- a-(La2O3)0.709(ZrO2)0.291: r2SCAN+rVV10 (remark: a learned potential made the glass) average BEC of La 4.10 e, average BEC of O -2.67 e, average BEC of Zr 4.83 e
- a-(Al2O3)0.439(MgO)0.446(SiO2)0.115: r2SCAN+rVV10 (remark: a learned potential made the glass) average BEC of Al 2.68 e, average BEC of Mg 2.02 e, average BEC of O -1.81 e, average BEC of Si 3.05 e